Calculations on RbInPo (Cmcm, No. 63) with PET-MAD-S 1.6 (machine-learned potential) yield a volume of the unit cell of 499.3 Å³, a number of atoms in the cell of 12 and a volume per atom of 41.61 Å³.
Calculations on L12 NbRu3 with PBE yield a volume of the unit cell (Z = 1) of 58.96 Å³.
Calculations on AlSi6 (C2/c, No. 15) with r2SCAN yield a volume of the unit cell (Z = 20) of 2783 Å³.
Calculations on CdCu2I4 (I-42m) with MS0 yield a volume of the unit cell (14 atoms) of 465.2 Å³.
Calculations on TiWMoSi6 (Fmm2, No. 42) with MACE-MPA-0 (machine-learned potential) yield a volume of the unit cell (Z = 4) of 485.3 Å³.
Calculations on BaGa2O4 (I41/a, No. 88) with r2SCAN+D3(BJ)-ATM yield a volume of the unit cell (28 atoms) of 388.8 Å³.
Calculations on Li4Co3Ge (R32, No. 155) with PBE yield a volume of the unit cell (hexagonal axes) of 634.6 Å³ and a number of atoms in the cell of 48.
With r2SCAN+rVV10, we obtain for CdSb2O6 (P42/mnm, No. 136) a volume of the unit cell (Z = 2) of 219.1 Å³.
With PBE, we obtain for TaNbCN (R3m, No. 160) a volume of the unit cell (hexagonal axes, Z = 3) of 132.5 Å³.
Calculations on Hg2B (P42/mnm, No. 136) with PET-MAD-S 1.6 (machine-learned potential) yield a volume of the unit cell of 112.6 Å³ and a number of atoms in the cell of 6.
Calculations on Sc3Ti3C5 (Cm, No. 8) with r2SCAN yield a volume of the unit cell (Z = 2) of 278.1 Å³.
With PBEsol, we obtain for Ag2HgSiSeTe3 (Cm) a volume of the unit cell (Z = 2) of 464.9 Å³.